Simulation summary

Formula	Space group	Functional	Result
chalcopyrite GaAlN$_2$	-	LDA	electron band mass 0.25 mₑ
K2LiVO4	I-4	QSGW	computed electronic band gap 8.01 eV